Compound & Space group & System & Functional & Result \\
\hline
Zr₂Mo₃Si₄ (zirconium molybdenum silicide) & P2₁/c & - & r²SCAN & nearest-neighbour spacing d(Si–Si) 2.46 Å; minimum molybdenum–silicon bond distance d_min 2.48 Å; minimum zirconium–silicon bond distance d_min 2.72 Å \\
BaV₁₀S₁₆ (barium vanadium sulfide) & P1̄ & - & r²SCAN & g(E_F) 0.18 per eV per atom \\
Cu₂NiO₅Si & C2/m & - & r2SCAN+U & elastic stiffness constant C46 -18.2 GPa \\
AgMg₂GaS₄ (silver magnesium gallium sulfide) & I4̄2m & F_S, at the defect's most favorable μ limit & r2SCAN with HSE06 band edges & formation energy with the Fermi level at midgap 1.70 eV \\
ScInGaN3 & Cc & Cd substituting for Sc, 1 in 6 & BLYP & net spin magnetic moment per cell 1 Bohr magnetons; max. atomic spin moment m_s 0.226 Bohr magnetons \\
Al₂AsGaP₂ & P3m1 & - & PBEsol on HSE06 bands with spin–orbit coupling & direction-averaged μ_e at 300 K 405.2 cm² V⁻¹ s⁻¹; μ_e,ab (300 K) 404.5 cm² V⁻¹ s⁻¹; μ_e along c at 300 K 406.8 cm² V⁻¹ s⁻¹; average electron mobility μ_e parallel to the strain plane at 300 K 404.5 cm² V⁻¹ s⁻¹; μ_e,⊥(300 K) along the strain-plane normal 406.8 cm² V⁻¹ s⁻¹; μ_h (300 K, directional average) 202.3 cm² V⁻¹ s⁻¹ \\
Ta-Ti compound TaTi₃ & I4/mmm & - & PBEsol & C13 135.3 GPa; C33 141.1 GPa; C44 70.76 GPa; Poisson's ratio (Hill) 0.415 \\
YbFe₂Si₂ (ytterbium iron silicide) & I4/mmm & - & r²SCAN & total magnetic moment per atom 0.9 μB/atom \\